[DFT (r2SCAN)] Mg2 Pd1 Pt9 (No. 123): unscreened free-carrier plasma energy ħω_p = 4.73 eV, smallest principal Drude plasma energy ħω_p = 4.32 eV, lowest plasmon energy = 21.19 eV, −ε′/ε″ (633 nm) = 0.73, solar absorptance of an opaque sample = 26 %, daylight transmission at 10 nm thickness = 19 %